First-principles data

crystal, symmetry, case, functional, remark, result
Mn₅CrO₈, C2/m, -, r²SCAN+U and HSE06, -, static k value 11
Pt₄CuZn, P4/mmm, -, r2SCAN, -, imaginary part of the dielectric constant due to interband transitions at 3 eV 11; imaginary part of the dielectric constant due to interband transitions at 5 eV 5.6
Ca₂Pt₂In, Immm, -, r2SCAN, -, electronic DOS at the Fermi energy 0.43 per eV per atom
CoPSe, Pbca, N on Se's site, r²SCAN with HSE06 band edges, further charges may be stable, acceptor ionization energy (0/-) 0.57 eV; (0/-) CTL below the CBM 0.89 eV
TaPd₂Ge₃, Pnma, -, r2SCAN, -, atomic volume 17 Å³/atom
LaNbO₄(010) (C2/c)/Ga₂AsP(100) (P-4m2) [zincblende (110)] junction, -, -, r²SCAN+rVV10, -, work of separation 0.63 J/m²; d_min (film–substrate) 2.01 Å; interfacial dipole shift -1.06 eV
NiAuSn₄, P2₁/c, -, r2SCAN, -, atomic volume 23 Å³/atom
AgMgF₆, P-1, -, r2SCAN, -, lattice vibrational free energy at 50 K 52 meV/atom; lattice vibrational free energy at 100 K 50 meV/atom; lattice vibrational free energy at 200 K 39 meV/atom; lattice vibrational free energy at 298 K 18 meV/atom; lattice vibrational free energy at 600 K -83 meV/atom; lattice vibrational free energy at 1000 K -275 meV/atom
TlNbB₂O₆, Pna2₁, gap: own, "MPB, on r²SCAN", -, lower wavelength bound of a waveguide's anomalous-dispersion regime 783 nm
KNbSe3, R-3, -, PBEsol, doubtful, "average high-frequency dielectric constant 10.37; n_avg (long-wavelength limit, mean over directions) 3.220"
MgPbP₂, I-42d, +0.8% uniaxial strain along [001], r2SCAN, -, me* 0.10 mₑ
Zn8TeSe7, P-4m2, carriers: electrons, HSE06, -, effective mass m* of electrons along the axis of smallest mass from the HSE06 hybrid functional 0.14 mₑ; effective mass m* of electrons along the axis of largest mass from the HSE06 hybrid functional 0.14 mₑ; assured electron DOS mass mde calculated with the HSE06 hybrid functional 0.14 mₑ; n-type Fermi surface complexity factor Nv*K* from HSE06 0.9; assured electron complexity factor (HSE06) 0.9; smallest HSE06 direct gap between the first and second conduction bands near the band edge 1.29 eV